First-principles data

| compound | symmetry | functional | single-crystal elastic constant C44 [GPa] | VRH Poisson's ratio | polycrystalline longitudinal elastic wave velocity vl [km s⁻¹] | transverse sound velocity vt of the polycrystalline aggregate [km s⁻¹] | Debye temperature from elastic constants [K] |
|---|---|---|---|---|---|---|---|
| InCoSc2 | P4/mmm | MACE-MPA-0 (machine-learned potential) | 51.57 | 0.308 | 4.818 | 2.538 | 317.1 |